Task: estimate the r2SCAN result for ZrAsP (P4/nmm, no. 129).
Answer: unit cell volume 107.3 Å³ and number of formula units Z 2

Task: estimate the TM result for NiIrMo₂ (Pmmm, no. 47).
Answer: unit cell volume (Z = 1) 55.42 Å³

Q: What does r²SCAN+rVV10 give for Hf₃SSe₃Te₂ (Cm, no. 8)?
A: The unit cell volume is 484.2 Å³, the number of atoms in the cell is 18 and the volume per atom is 26.90 Å³.

Task: estimate the r2SCAN result for double perovskite CaSr₂TeO₆.
Answer: unit cell volume (Z = 2) 279.0 Å³

Q: What does SOGGA give for Zn₂CdO₃ (P31m, no. 157)?
A: The unit cell volume is 157.6 Å³ and the number of atoms in the cell is 12.

Task: estimate the r2SCAN result for GaInB₂N₄ (Amm2, no. 38).
Answer: unit cell volume 148.8 Å³ and number of formula units Z 2

Q: What does MACE-MPA-0 (machine-learned potential) give for AlFe₂Mo (I4/mmm, no. 139) (remark: doubtful)?
A: The unit cell volume is 100.7 Å³ and the number of formula units Z is 2.

Q: What does optB88-vdW give for cubic perovskite rubidium calcium fluoride?
A: The unit cell volume is 88.50 Å³ and the number of atoms in the cell is 5.